According to r²SCAN+rVV10, orthorhombic Bi2SrTe4 [Cmcm] has a mean Bader charge on strontium atoms of 1.49 e, a mean Bader charge on bismuth atoms of 0.87 e and a mean Bader charge on tellurium atoms of -0.81 e.

At the DFT (r2SCAN) level, monoclinic In4Au5Ni [C2/m] shows a mean Bader charge on nickel atoms of -0.34 e, a mean Bader charge on gold atoms of -0.48 e and a mean Bader charge on indium atoms of 0.69 e.

At the r²SCAN+rVV10 level, NpO2(IO3)2 [P21/c] shows a mean Bader charge on neptunium atoms of 2.94 e, a mean Bader charge on iodine atoms of 2.77 e and a mean Bader charge on oxygen atoms of -1.06 e.

At the DFT (r2SCAN) level, monoclinic KRb3Sb2O5 [Cm] shows a mean Bader charge on rubidium atoms of 0.84 e, a mean Bader charge on potassium atoms of 0.85 e, a mean Bader charge on antimony atoms of 1.68 e and a mean Bader charge on oxygen atoms of -1.34 e.

According to r²SCAN+rVV10, trigonal AgLiBr2 [P3m1] has a mean Bader charge on lithium atoms of 0.90 e, a mean Bader charge on silver atoms of 0.48 e and a mean Bader charge on bromine atoms of -0.69 e.

According to DFT (r2SCAN), KEr(NH2)4 [C2/c] has a mean Bader charge on potassium atoms of 0.84 e, a mean Bader charge on erbium atoms of 2.17 e, a mean Bader charge on nitrogen atoms of -1.38 e and a mean Bader charge on hydrogen atoms of 0.32 e.

At the r²SCAN+rVV10 level, rhombohedral MgLi3Na3I8 [R-3m] shows a mean Bader charge on sodium atoms of 0.86 e, a mean Bader charge on lithium atoms of 0.91 e, a mean Bader charge on magnesium atoms of 1.68 e and a mean Bader charge on iodine atoms of -0.87 e.

According to DFT (r2SCAN), monoclinic Ag2CuY8 [C2/m] has a mean Bader charge on yttrium atoms of 1.02 e, a mean Bader charge on copper atoms of -2.72 e and a mean Bader charge on silver atoms of -2.74 e.

At the DFT (r2SCAN) level, orthorhombic In2ZnPt2RhY3 [Amm2] shows a mean Bader charge on yttrium atoms of 1.73 e, a mean Bader charge on rhodium atoms of -1.30 e, a mean Bader charge on platinum atoms of -1.88 e, a mean Bader charge on zinc atoms of -0.12 e and a mean Bader charge on indium atoms of -0.01 e.

According to r²SCAN+rVV10, C34H26 [P-1] has a mean Bader charge on carbon atoms of -0.04 e and a mean Bader charge on hydrogen atoms of 0.05 e.

According to DFT (r2SCAN), tetragonal SnPd6La [P4/mmm] has a mean Bader charge on lanthanum atoms of 1.47 e, a mean Bader charge on palladium atoms of -0.39 e and a mean Bader charge on tin atoms of 0.87 e.

According to DFT (r2SCAN), orthorhombic Al6Ga5Y3 [Pmmn] has a mean Bader charge on yttrium atoms of 1.54 e, a mean Bader charge on gallium atoms of -1.76 e and a mean Bader charge on aluminum atoms of 0.70 e.

At the DFT (r2SCAN) level, monoclinic Ag2PdSc8 [C2/m] shows a mean Bader charge on scandium atoms of 1.20 e, a mean Bader charge on palladium atoms of -3.48 e and a mean Bader charge on silver atoms of -3.06 e.

According to r²SCAN+rVV10, monoclinic AuKCsP [P21/m] has a mean Bader charge on cesium atoms of 0.71 e, a mean Bader charge on potassium atoms of 0.77 e, a mean Bader charge on gold atoms of -0.49 e and a mean Bader charge on phosphorus atoms of -0.98 e.

At the DFT (r2SCAN) level, VW4Cr3 [P4/mmm] shows a mean Bader charge on vanadium atoms of 0.77 e, a mean Bader charge on tungsten atoms of -0.37 e and a mean Bader charge on chromium atoms of 0.24 e.

At the DFT (r2SCAN) level, orthorhombic In2Ca3O6 [Pmc21] shows a mean Bader charge on calcium atoms of 1.56 e, a mean Bader charge on indium atoms of 1.87 e and a mean Bader charge on oxygen atoms of -1.40 e.